Calculated properties

r²SCAN+U run on glaserite-type Na₃FeP₂O₈, calculated at 300 K finished: phonon thermal conductivity along the a axis = 2.1 W/mK, b-direction phonon thermal conductivity k_ph = 1.9 W/mK, c-axis lattice thermal conductivity = 1.6 W/mK
r²SCAN+rVV10 run on Ba₂GeP₂ (P2₁/c, no. 14), calculated at 600 K finished: lattice thermal conductivity (k_L) = 1.2 W/mK, lattice contribution to thermal conductivity in the isotopically pure limit = 1.2 W/mK, lattice thermal conductivity at a grain size of 100 nm = 0.93 W/mK, phonon thermal diffusivity D_ph = 0.84 mm²/s, heat capacity at constant volume (C_v) = 1.39 MJ/(m³ K), heat-capacity-weighted anharmonic linewidth-to-frequency ratio in percent = 3.9
r²SCAN run on orthorhombic SnCa₂, calculated at 300 K finished: phonon thermal conductivity along the a axis = 1.3 W/mK, b-direction phonon thermal conductivity k_ph = 1.6 W/mK, c-axis lattice thermal conductivity = 1.4 W/mK
r²SCAN+rVV10 run on VSc₂Te₄ (Cm, no. 8), calculated at 300 K finished: lattice thermal conductivity (k_L) = 4.3 W/mK, lattice contribution to thermal conductivity in the isotopically pure limit = 4.4 W/mK, lattice thermal conductivity at a grain size of 100 nm = 2.7 W/mK, phonon thermal diffusivity D_ph = 3.0 mm²/s, heat capacity at constant volume (C_v) = 1.44 MJ/(m³ K), heat-capacity-weighted anharmonic linewidth-to-frequency ratio in percent = 1.2
r²SCAN run on Sc₂Ba₃O₅Se (P4/mmm, no. 123), calculated at 300 K finished: phonon thermal conductivity along the a axis = 4.6 W/mK, b-direction phonon thermal conductivity k_ph = 4.6 W/mK, c-axis lattice thermal conductivity = 1.6 W/mK
r²SCAN+U run on TiFeSbO₆ (P4₂nm, no. 102), calculated at 600 K finished: lattice thermal conductivity (k_L) = 6.7 W/mK, lattice contribution to thermal conductivity in the isotopically pure limit = 6.7 W/mK, lattice thermal conductivity at a grain size of 100 nm = 5.1 W/mK, phonon thermal diffusivity D_ph = 1.9 mm²/s, heat capacity at constant volume (C_v) = 3.49 MJ/(m³ K), heat-capacity-weighted anharmonic linewidth-to-frequency ratio in percent = 3.9
r²SCAN run on MgO (P6₃mc, no. 186), calculated at 300 K finished: lattice thermal conductivity (k_L) = 85 W/mK, lattice contribution to thermal conductivity in the isotopically pure limit = 95 W/mK, lattice thermal conductivity at a grain size of 100 nm = 50 W/mK, phonon thermal diffusivity D_ph = 34 mm²/s, heat capacity at constant volume (C_v) = 2.52 MJ/(m³ K), heat-capacity-weighted anharmonic linewidth-to-frequency ratio in percent = 0.37 [measured: MgO (Fm-3m): thermal conductivity = 38 W/(m K) (ceramic, 298 K)]
r²SCAN run on CaP₂S₆ (C2/c, no. 15), calculated at 600 K finished: lattice thermal conductivity (k_L) = 0.73 W/mK, lattice contribution to thermal conductivity in the isotopically pure limit = 0.73 W/mK, lattice thermal conductivity at a grain size of 100 nm = 0.70 W/mK, phonon thermal diffusivity D_ph = 0.44 mm²/s, heat capacity at constant volume (C_v) = 1.66 MJ/(m³ K), heat-capacity-weighted anharmonic linewidth-to-frequency ratio in percent = 8.0
r²SCAN+rVV10 run on CuScTe2 (C2/m), at 300 K finished: lattice thermal conductivity (k_L) = 2.3 W/mK, lattice contribution to thermal conductivity in the isotopically pure limit = 2.3 W/mK, lattice thermal conductivity at a grain size of 100 nm = 1.6 W/mK, phonon thermal diffusivity D_ph = 1.4 mm²/s, heat capacity at constant volume (C_v) = 1.60 MJ/(m³ K), heat-capacity-weighted anharmonic linewidth-to-frequency ratio in percent = 2.8
r²SCAN+rVV10 run on SnI₄O₁₂ (P-1, no. 2), calculated at 300 K finished: lattice thermal conductivity (k_L) = 1.8 W/mK, lattice contribution to thermal conductivity in the isotopically pure limit = 1.8 W/mK, lattice thermal conductivity at a grain size of 100 nm = 1.6 W/mK, phonon thermal diffusivity D_ph = 0.89 mm²/s, heat capacity at constant volume (C_v) = 2.07 MJ/(m³ K), heat-capacity-weighted anharmonic linewidth-to-frequency ratio in percent = 3.4
r²SCAN run on FeOSe (P2₁/c, no. 14), calculated at 300 K finished: phonon thermal conductivity along the a axis = 2.0 W/mK, b-direction phonon thermal conductivity k_ph = 2.1 W/mK, c-axis lattice thermal conductivity = 2.4 W/mK
r²SCAN run on Nb₂CaO₄ (Pbcm, no. 57), calculated at 300 K finished: phonon thermal conductivity along the a axis = 34 W/mK, b-direction phonon thermal conductivity k_ph = 11 W/mK, c-axis lattice thermal conductivity = 32 W/mK
r²SCAN+U+rVV10 run on CdCl2-type NiCl₂, calculated at 600 K finished: lattice thermal conductivity (k_L) = 4.9 W/mK, lattice contribution to thermal conductivity in the isotopically pure limit = 5.0 W/mK, lattice thermal conductivity at a grain size of 100 nm = 4.2 W/mK, phonon thermal diffusivity D_ph = 2.4 mm²/s, heat capacity at constant volume (C_v) = 2.04 MJ/(m³ K), heat-capacity-weighted anharmonic linewidth-to-frequency ratio in percent = 3.1
r²SCAN+U run on VCrInF₆ (P312, no. 149), calculated at 300 K finished: phonon thermal conductivity along the a axis = 1.8 W/mK, b-direction phonon thermal conductivity k_ph = 1.8 W/mK, c-axis lattice thermal conductivity = 0.54 W/mK
r²SCAN run on CuFeSe2 (P-42m), at 300 K finished: phonon thermal conductivity along the a axis = 3.5 W/mK, b-direction phonon thermal conductivity k_ph = 3.5 W/mK, c-axis lattice thermal conductivity = 2.3 W/mK
r²SCAN run on InPO₄ (I4₁/amd, no. 141), calculated at 600 K finished: phonon thermal conductivity along the a axis = 3.6 W/mK, b-direction phonon thermal conductivity k_ph = 3.6 W/mK, c-axis lattice thermal conductivity = 5.0 W/mK
r²SCAN+rVV10 run on RuZrI₆ (P31m, no. 157), calculated at 600 K finished: phonon thermal conductivity along the a axis = 0.25 W/mK, b-direction phonon thermal conductivity k_ph = 0.25 W/mK, c-axis lattice thermal conductivity = 1.4 W/mK
r²SCAN run on In₃TlNa₄O₈ (R-3m, no. 166), calculated at 300 K finished: phonon thermal conductivity along the a axis = 7.1 W/mK, b-direction phonon thermal conductivity k_ph = 7.1 W/mK, c-axis lattice thermal conductivity = 3.7 W/mK
r²SCAN+rVV10 run on TeSeF (P-1, no. 2), calculated at 300 K (remark: metallic, and in good metals electrons carry most of the heat; the lattice part leaves out scattering by electrons, so may be too high) finished: lattice thermal conductivity (k_L) = 2.7 W/mK, lattice contribution to thermal conductivity in the isotopically pure limit = 2.7 W/mK, lattice thermal conductivity at a grain size of 100 nm = 2.3 W/mK, phonon thermal diffusivity D_ph = 1.5 mm²/s, heat capacity at constant volume (C_v) = 1.77 MJ/(m³ K), heat-capacity-weighted anharmonic linewidth-to-frequency ratio in percent = 3.7
r²SCAN run on Dy₂BaO₄ (Pnma, no. 62), calculated at 600 K finished: lattice thermal conductivity (k_L) = 3.0 W/mK, lattice contribution to thermal conductivity in the isotopically pure limit = 3.0 W/mK, lattice thermal conductivity at a grain size of 100 nm = 2.4 W/mK, phonon thermal diffusivity D_ph = 1.2 mm²/s, heat capacity at constant volume (C_v) = 2.55 MJ/(m³ K), heat-capacity-weighted anharmonic linewidth-to-frequency ratio in percent = 5.2
r²SCAN run on Ca2GaTaO6 (P21/c), at 300 K finished: phonon thermal conductivity along the a axis = 5.7 W/mK, b-direction phonon thermal conductivity k_ph = 5.4 W/mK, c-axis lattice thermal conductivity = 5.8 W/mK
r²SCAN+rVV10 run on Cd₃AsI₂Br (Pm, no. 6), calculated at 300 K finished: lattice thermal conductivity (k_L) = 0.43 W/mK, lattice contribution to thermal conductivity in the isotopically pure limit = 0.43 W/mK, lattice thermal conductivity at a grain size of 100 nm = 0.36 W/mK, phonon thermal diffusivity D_ph = 0.38 mm²/s, heat capacity at constant volume (C_v) = 1.13 MJ/(m³ K), heat-capacity-weighted anharmonic linewidth-to-frequency ratio in percent = 6.3
r²SCAN run on PdMgTeO₆ (P-31c, no. 163), calculated at 300 K finished: phonon thermal conductivity along the a axis = 22 W/mK, b-direction phonon thermal conductivity k_ph = 22 W/mK, c-axis lattice thermal conductivity = 6.1 W/mK
r²SCAN+rVV10 run on brannerite-type V₂MgO₆, calculated at 300 K finished: phonon thermal conductivity along the a axis = 7.5 W/mK, b-direction phonon thermal conductivity k_ph = 12 W/mK, c-axis lattice thermal conductivity = 4.4 W/mK